Computed values

At the r2SCAN+rVV10 level, Rb5InBr6 (C2/m, no. 12) shows a unit cell volume of 942.7 Å³ and a number of atoms in the cell of 24.

At the r²SCAN level, V2ReAl2Si4 (C222, no. 21) shows a unit cell volume (Z = 2) of 237.2 Å³.

At the SCAN+rVV10 level, zinc-blende CdSe (F-43m) shows a volume of the unit cell of 227.2 Å³, a number of formula units Z of 4 and a volume per atom of 28.40 Å³.

According to PET-MAD-S 1.6 (machine-learned potential), omega-phase Ti has a unit cell volume of 51.37 Å³ and a number of atoms in the cell of 3.

According to r2SCAN+rVV10, HgCdSb2 (P212121) has a unit cell volume of 464.2 Å³, a number of formula units Z of 4 and a volume per atom of 29.01 Å³.

At the GGA-PBEsol level, LiAu2Si (Fm-3m) shows a cell volume (Z = 4) of 236.9 Å³.

According to GGA-PBEsol, Hf2CN (C2/m, no. 12) has a unit cell volume (Z = 6) of 283.9 Å³.

According to GGA-PBEsol, Ga2AlP2As (P3m1) has a unit-cell volume (6 atoms) of 126.2 Å³.

According to PET-OMAD-S (machine-learned potential), Cd5HgS3Te3 (Cm, no. 8) has a unit cell volume of 702.9 Å³, a number of atoms in the cell of 24 and a volume per atom of 29.29 Å³.

At the LDA level, BaAg2SnS2Te2 (C2) shows a conventional cell volume of 432.9 Å³, a number of atoms in the cell of 16 and a volume per atom of 27.06 Å³.

At the GGA-PBEsol level, La2Pt4Zn3Ag (C222, no. 21) shows a volume of the unit cell of 384.9 Å³ and a number of formula units Z of 2.

At the HSEsol level, Rb2NaInI2Cl2 (P2/m) shows a cell volume V (8 atoms) of 300.3 Å³ and a volume per atom of 37.54 Å³.

According to r²SCAN, K2AgNbO4 (I-4) has a volume of the unit cell (16 atoms) of 287.0 Å³.

At the GGA-PBEsol level, In4AlPAs4 (Imm2) shows a unit cell volume (20 atoms) of 529.0 Å³.

At the r²SCAN level, Cu4SiP11 (P-4) shows a volume of the conventional unit cell of 276.0 Å³, a number of formula units Z of 1 and a volume per atom of 17.25 Å³.

At the HSE level, Li3As (Fm-3m, no. 225) shows a cell volume (Z = 4) of 225.1 Å³.